At the r2SCAN level, SrZn2O3 (space group Immm) (-4.5% biaxial strain in the (001) plane, other dimensions held) shows a calculated smallest valence-to-conduction band gap at the same k-point of 2.788 eV.
At the r2SCAN level, Ca3Mg2Ni7 (space group R-3m, No. 166) shows a lightness (L*) of 80, an a* (CIELAB colour) of -1, a b* (CIELAB color) of 10 and a colour coordinate C* (CIELAB) of 10.
According to r2SCAN shifted to the HSE06 gap, Er2Cu(SO4)2(TeO3)2 (space group P-1, No. 2) has a n (λ = 589 nm, E at 34° to c) of 1.74, a refractive index for 589 nm light polarised at an angle of 55° to the b-axis of 1.81 and a refractive index at 589 nm in a direction 7° from the a axis of 1.83.
At the r2SCAN level, Cu4ZrS4 (space group I-42m) shows a frequency of the strongest IR mode of 424 cm⁻¹, an IR intensity of the most intense mode of 601 km/mol, a total infrared intensity of 1126 km/mol and a highest polar LO phonon frequency of 437 cm⁻¹.
At the r2SCAN level, Mn3Pd12Sn (space group P4/mmm, No. 123) shows a NN Mn–Pd separation of 2.75 Å, a first-neighbor distance r(Pd–Pd) of 2.75 Å and a NN Pd–Sn separation of 2.78 Å.
At the r2SCAN+rVV10 with HSE06 band edges level, P-4m2 InGaAs2(100) [zincblende (110)] on Fd-3m Ge(110) shows a VBO (InGaAs2 relative to Ge) of -0.444 eV and a CBO (InGaAs2 relative to Ge) of -0.556 eV.
At the r2SCAN level, MgZr5In6 (space group C2/m, No. 12) shows an unscreened free-electron (Drude) plasma energy of 2.87 eV, a smallest principal value of unscreened ħω_p of 2.29 eV, a lowest bulk plasmon energy of 13.99 eV, an αs (opaque sample) of 46 %, a visible light transmission (VLT) through a 10 nm film of 25 % and a hyperbolic bandwidth of 0.00 eV.
At the vdW-DF-cx level, K2NiF4-type strontium orthostannate (space group I4/mmm, No. 139) (external pressure of 3 GPa) shows a hole effective mass (harmonic mean over directions) of 1.323 mₑ.
At the r2SCAN level, the Ru 3d XPS peak of Heusler Ru2MnSi (reference: ruthenium, in space group 194) shows a core-electron binding energy (CEBE) measured from the Fermi level of 279.67 eV, a shift in binding energy of -0.33 eV, an initial-state shift of -0.50 eV and a final-state contribution to the core-level shift of 0.16 eV.
At the r2SCAN+rVV10 level, Ca2Bi10O17 (space group Cm, No. 8) shows an effective mass of electrons of 1.50 mₑ.
According to r2SCAN, Y2FeNiAl4 (space group Amm2, No. 38) has an elastic stiffness C11 of 156 GPa, an elastic stiffness C12 of 86.5 GPa, an elastic stiffness C13 of 43.4 GPa, an elastic stiffness C22 of 157 GPa, an elastic stiffness C23 of 58.7 GPa and an elastic stiffness C33 of 133 GPa.
According to EAM (force field), Pd3Pt9Al4 (space group Amm2, No. 38) (remark: doubtful) has a K0 of 236 GPa.
According to r2SCAN, LaTi2TaO8 (space group I-4m2, No. 119) has a calculated smallest valence-to-conduction band gap at the same k-point of 3.128 eV.
According to PBEsol, HfTa3Rh4 (space group Cm, No. 8) (+0.8% (001) biaxial strain) has a lowest optical phonon frequency at Γ (imaginary shown as negative) of 70.60 cm⁻¹.
At the r2SCAN level, the (100) TmBe13 surface (space group Fm-3c, No. 226) (outermost layer 2 Be, subsurface 2 Be and 5 Be) shows a vacuum work function of 5.00 eV.
According to r2SCAN+U, CoTe6O13 (space group P-1) has a NN Te–O separation of 1.86 Å and a NN Co–O separation of 2.06 Å.
At the r2SCAN+rVV10 with HSE06 band edges level, the cubic indium antimonide (110)/cubic lanthanum aluminate (110) heterojunction shows a VBO (InSb relative to LaAlO3) of 3.18 eV and a CBO (InSb relative to LaAlO3) of -1.60 eV.
According to r2SCAN+U, HgCrPuO6 (space group C2/c, No. 15) has a mean Bader basin volume V_Bader of Hg of 20.2 Å3, a mean Bader basin volume V_Bader of Cr of 7.7 Å3, a mean Bader basin volume V_Bader of Pu of 13.5 Å3 and a mean Bader basin volume V_Bader of O of 14.0 Å3.
At the r2SCAN+U level, EuRu2Ge2 (space group I4/mmm, No. 139) shows an average on-site plus induced spin moment μs per Eu of 7.08 Bohr magnetons.
According to r2SCAN, Ni3In4 (space group C2/m) has a nickel 3d occupation number per atom of 8.9, an EF-referenced center of mass of the occupied Ni 3d partial DOS of -1.66 eV, an indium 5s occupation number per atom of 1.2, an EF-referenced center of mass of the occupied In 5s partial DOS of -5.53 eV, an indium 5p occupation number per atom of 2.1 and an EF-referenced center of mass of the occupied In 5p partial DOS of -3.41 eV.
According to PBEsol, Cu2ZnGeSe3Te (space group Cm, No. 8) has a lowest optical phonon frequency at Γ (imaginary shown as negative) of 56.09 cm⁻¹.
At the r2SCAN level, RbYMo2O8 (space group P-3m1, No. 164) shows a NN Mo–O separation of 1.72 Å, a NN Y–O separation of 2.24 Å and a NN Rb–O separation of 3.03 Å.
At the r2SCAN+D3(BJ) level, bismuth oxyfluoride (space group R-3m, No. 166) (shear strain of +4.5% between the [1-100] and [0001] directions) shows an effective mass of electrons of 0.52 mₑ.
At the r2SCAN level, YScIr4 (space group F-43m, No. 216) shows an unscreened free-electron (Drude) plasma energy of 2.73 eV, a lowest bulk plasmon energy of 14.88 eV, a LSPR quality factor −ε′/ε″ (λ = 633 nm) of 0.12, an αs (opaque sample) of 32 %, a visible light transmission (VLT) through a 10 nm film of 9 % and a mean interband ε″ (800–2500 nm) of 62.
At the r2SCAN level, VPd4Ag (space group Pmmm) (remark: metallic, and in good metals electrons carry most of the heat) shows a Pugh's ratio B/G of 2.64, a vl of 4.79 km s⁻¹, a vt of 2.40 km s⁻¹, an average sound speed v_avg of 2.70 km s⁻¹, a Debye temperature of 325 K and a theoretical minimum κL of 0.88 W/m-K.
According to HSE06, the (110) barium metasilicate surface (space group C2/c, No. 15) (outermost layer a half-occupied layer of Ba, subsurface O, O, Ba and Si, from the bulk band edges) has an E_vac − E_CBM of 0.19 eV.
According to r2SCAN+rVV10 with HSE06 band edges, a tungsten interstitial (W_i) in 2H-tungsten ditelluride (space group P63/mmc, No. 194) (under the most favorable growth conditions for the defect) has a defect formation energy at mid-gap of 2.98 eV.
According to r2SCAN, Mg2Zn2Sn (space group Cmmm, No. 65) has a calculated E_gap of 0.00 eV.
At the r2SCAN+rVV10 level, the (010) W4Mo2C3 surface (space group Cm, No. 8) (t_film = 18.0 Å) shows a mean density of states in a window of roughly ±0.2 eV centred on EF of 0.602 states/eV per atom.
At the PET-OMat-S (machine-learned potential) level, V4ZnAlN2 (space group P-6m2, No. 187) (remark: without LO-TO splitting) shows a highest-frequency Γ mode without LO–TO splitting of 601 cm⁻¹.
At the r2SCAN level, YbCo2 (space group Fd-3m, No. 227) shows an unsigned on-site spin magnetic moment (Co, w/ SOC) of 1.70 Bohr magnetons and a net spin moment μS from a spin-orbit calculation of 2.89 μB per formula unit.
At the HSE06 + SOC level, Hf2ZrN4 (space group Cmcm, No. 63) shows an undoped thermopower at 600 K with ∇T along a of -613 uV/K, an undoped thermopower at 900 K with ∇T along a of -416 uV/K, an undoped b-axis Seebeck coefficient at 600 K of -302 uV/K, an undoped b-axis Seebeck coefficient at 900 K of -202 uV/K, a Seebeck coefficient along c at zero doping and T = 600 K of 226 uV/K and a Seebeck coefficient along c at zero doping and T = 900 K of 175 uV/K.